DFT results

PET-OMat-S (machine-learned potential) gives Ag3LiPd4Zr4 (Imm2) an elastic Debye temperature of 277.7 K. optB88-vdW gives SnCuPd2 (P4/mmm) an elastic Debye temperature of 266.9 K. DFT-PBEsol predicts that InKCs2Cl4 (P2/m) has an elastic Debye temperature of 150.3 K. PET-OMat-S (machine-learned potential) gives PbGe5Se6 (P-62m) an elastic Debye temperature of 195.7 K.